Computed values

Cu<sub>2</sub>CrS<sub>4</sub> (I-42m), hole transport by HSE06 with spin–orbit coupling => Seebeck coefficient at 300 K (doping 1e+18 per cm³) 589 μV/K, Seebeck coefficient at 300 K (doping 1e+19 per cm³) 391 μV/K, Seebeck coefficient at 300 K (doping 1e+20 per cm³) 195 μV/K, Seebeck coefficient at 300 K (doping 1e+21 per cm³) 55 μV/K